Compound & Symmetry & System & Method & Remark & Result & measured \\
\hline
CaTi2Pt3 & P4/mmm, no. 123 & - & PBEsol+DMFT & - & largest lasting moment of a d shell in the paramagnet 0.208 μB; largest instantaneous moment of a d shell 1.581 μB; mass enhancement of the quasiparticles 1.141 & - \\
Sc5Sn2Sb2 & Cmce, no. 64 & - & r²SCAN & - & elastic constant (C11) 146 GPa; elastic constant (C12) 45.6 GPa; elastic constant (C13) 43.6 GPa; elastic constant (C22) 141 GPa; elastic constant (C23) 30.3 GPa; elastic constant (C33) 139 GPa & - \\
Er3BeCrS7 & P6_3, no. 173 & - & r²SCAN & - & rms displacement along one axis at 298 K (Er) 0.088 Å; rms displacement along one axis at 298 K (Be) 0.094 Å; rms displacement along one axis at 298 K (Cr) 0.075 Å; rms displacement along one axis at 298 K (S) 0.085 Å & - \\
Sr2Au3Al4Ge & P-4m2, no. 115 & - & r²SCAN & - & interband ε2 (0.5 eV) 79; interband ε2 (0.75 eV) 45; interband ε2 (1 eV) 37; interband ε2 (1.25 eV) 30; interband ε2 (1.5 eV) 20; interband ε2 (2 eV) 13 & - \\
ordered Ga0.5Al0.5Sb & I-42d, no. 122 & - & r2SCAN+rVV10 & - & bulk over shear modulus 1.70; longitudinal sound speed 4.55 km/s; transverse sound speed 2.61 km/s; mean sound speed 2.90 km/s; Debye temperature 282 K; minimum lattice thermal conductivity 0.58 W/(m K) & - \\
Ru2Co2CuAl5(110) surface & P4/mmm, no. 123 & 4.2 Å slab & MACE-MPA-0 (machine-learned potential) & - & surface energy 1.93 J/m² & - \\
Sr3Sc2O5Se & P4/mmm, no. 123 & - & r²SCAN & - & field gradient Vzz (Sc) 6.90 ×10²¹ V/m²; field gradient's asymmetry (Sc) 0.00; quadrupole coupling size (Sc) 36.7 MHz; highest NQR line (Sc) 7.86 MHz; field gradient Vzz (Se) 6.09 ×10²¹ V/m²; field gradient's asymmetry (Se) 0.00 & - \\
body-centered cubic Au & - & - & r²SCAN & - & interband ε2 (0.5 eV) 0.00; interband ε2 (0.75 eV) 0.00; interband ε2 (1 eV) 0.00; interband ε2 (1.25 eV) 0.00; interband ε2 (1.5 eV) 0.23; interband ε2 (2 eV) 3.2 & - \\
Cs2InBiI6 & R-3, no. 148 & - & HSE06 & - & energy of formation -1.09 eV per atom & - \\
Bi3SbTe6 & P2_1/m, no. 11 & conduction electrons & r2SCAN with spin–orbit coupling & The undoped crystal's own electrons and holes change the coefficient by 10 μV/K or more up to 10¹⁹ per cm³ at 600 K and up to 10²⁰ at 900 K, and the second set's often at heavier doping and lower temperature too. Those values hang on the gap, and on giving electrons and holes the same relaxation time. r2SCAN usually makes a gap too narrow. HSE06 gives these bands a gap of 0.48 eV & highest power factor over relaxation time (300 K) 8.6 ×10¹⁰ W/(m K² s); highest power factor over relaxation time (600 K) 12 ×10¹⁰ W/(m K² s); highest power factor over relaxation time (900 K) 14 ×10¹⁰ W/(m K² s) & - \\
NaAgReCl6 & P-31c & - & r2SCAN+rVV10 & - & quadrupole coupling size (Cl) 31.3 MHz; highest NQR line (Cl) 16.0 MHz & - \\
kyanite (Al2SiO5) & - & N(O), Wyckoff position 2i (0.26, 0.5, 0.72) & r2SCAN with HSE06 band edges & - & zero phonon line (electron capture at charge 0) 4.40 eV; relaxation energy (electron capture at charge 0) 1.27 eV; mean phonon energy (electron capture at charge 0) 92 meV; lower bound on the Huang Rhys factor (electron capture at charge 0) 13.8; emission peak if radiative (electron capture at charge 0) 3.13 eV & - \\
Ti2TeSe6 & C2/m, no. 12 & - & r2SCAN+rVV10 & - & energy above hull 30 meV/atom; cohesive energy 4.02 eV/atom; density 5.21 g/cm³; formation energy with spin-orbit coupling -0.839 eV/atom & - \\
Zr2TiPt & P4/mmm & - & r²SCAN & - & mean Bader charge (Zr) 0.89 e; mean Bader charge (Ti) 0.22 e; mean Bader charge (Pt) -2.00 e & - \\
NpP2O6F2 & C2/m & - & r2SCAN+rVV10 & - & energy of formation -2.92 eV per atom & - \\
SrMgF4 & Cmcm, no. 63 & - & r2SCAN shifted to the HSE06 gap & - & refractive index at long wavelengths 1.43; electronic permittivity 2.04; refractive index at 589 nm 1.43; birefringence at long wavelengths 0.014; birefringence at 589 nm 0.014; Abbe number 110 & - \\
PbTe & Cm & - & r2SCAN+rVV10 & - & mean electron mass 0.29 electron masses & PbTe (halite, Fm-3m): electron mass = 0.21 m_e (density-of-states) \\
Ba3Ir2O9 & R-3c & - & r²SCAN & - & sizes of spin moments (with spin-orbit coupling, Ir) 0.90 μB & - \\
TiCu3Al & Cmcm, no. 63 & - & r²SCAN & - & bulk modulus 151 GPa & - \\
Zr3PdO & Cmcm & - & r²SCAN & - & shear modulus 67.7 GPa; Young's modulus 178 GPa; Poisson ratio 0.31; density 7.73 g/cm³; hydrostatic bulk modulus 160 GPa; universal anisotropy index 0.16 & - \\
Sn3Si6C & Imm2, no. 44 & +3% (001) biaxial strain, out-of-plane dimension fixed & r²SCAN & - & lowest optical phonon at the zone centre (negative if imaginary) -169.2 cm⁻¹ & - \\
CrRuIr4 & C2/m, no. 12 & - & r²SCAN & - & field gradient Vzz (Cr) 0.95 ×10²¹ V/m²; field gradient's asymmetry (Cr) 0.48; quadrupole coupling size (Cr) 3.45 MHz; highest NQR line (Cr) 1.79 MHz; field gradient Vzz (Ru) -3.29 ×10²¹ V/m² & - \\
Nb5Ni4P4 & P-1, no. 2 & Au(Ni), 1 in every 8 substituted & r²SCAN & - & density of states within about 0.4 eV of the Fermi level 0.428 states/eV per atom & - \\
MgCdZn2S4 & I-42m, no. 121 & - & r²SCAN & - & quadrupole coupling size (S) 7.13 MHz; highest NQR line (S) 3.63 MHz & - \\
Y3ScO & Pm-3m & - & r²SCAN & - & colour CIELAB (L*) 76; colour CIELAB (a*) -2; colour CIELAB (b*) 3; colour CIELAB (C*) 3 & - \\
Ag3Zn2 & C2/c, no. 15 & - & r²SCAN & - & mean interband ε2 from 800 to 2500 nm 23 & - \\
Y9Mg4Ru & P63/mmc & - & r²SCAN & - & states at the Fermi level per eV per atom of its element (Y 4d) 0.94; states at the Fermi level per eV per atom of its element (Ru 4d) 0.25 & - \\
Mo2FeCoIrPt3 & P4mm & - & r²SCAN & - & calculated band gap 0.00 eV & - \\
GdAuIn & P-62m, no. 189 & - & r²SCAN & - & mean interband ε2 from 800 to 2500 nm 31 & - \\
LiSrPO4 & P6_1, no. 169 & - & r²SCAN & signs depend on the cell's orientation & piezoelectric stress coefficient (e14) -0.09 C/m²; piezoelectric stress coefficient (e15) -0.09 C/m²; piezoelectric stress coefficient (e31) 0.06 C/m²; piezoelectric stress coefficient (e33) 0.26 C/m² & - \\
CuBS2 & P2_1, no. 4 & - & r²SCAN & - & elastic constant (C11) 99.8 GPa; elastic constant (C12) 54.9 GPa; elastic constant (C13) 43.2 GPa; elastic constant (C22) 87.6 GPa; elastic constant (C23) 32.6 GPa; elastic constant (C33) 161 GPa & - \\
Zr3CdO & Cmcm & - & phonons alone in r2SCAN, at 300 K & - & mean free path of electrons at 300 K in r2SCAN, with any correction for spin-orbit coupling 3.6 nm; phonon-limited resistivity at 300 K 51.82 μΩ cm & - \\